DFT results

Formula	Space group	Functional	Result
monoclinic ZrSn2PtSe8	C2/m, monoclinic	GGA-PBEsol	cell volume V 605.1 Å³; number of formula units Z 2; volume per atom 25.21 Å³
Y2Sc2BiSe3	Cmmm	vdW-DF-cx	unit cell volume (16 atoms) 376.3 Å³; volume per atom 23.52 Å³